Computed values

C3NV2Zr2 (R-3m) by PBEsol → unit cell volume (hexagonal axes, Z = 3) 254.8 Å³, volume per atom 10.62 Å³
Mg3N2 (P63/mmc) by MACE-MPA-0 (machine-learned potential) → unit cell volume 126.6 Å³, number of atoms in the cell 10